Simulation summary

DFT-PBE predicts that La5Pt2Bi [I4/mcm] has a conventional cell volume of 977.9 Å³, a number of atoms in the cell of 32 and a volume per atom of 30.56 Å³. r²SCAN+D3(BJ) predicts that WZrS2Se2 [P3m1] has a conventional cell volume of 128.2 Å³, a number of atoms in the cell of 6 and a volume per atom of 21.37 Å³.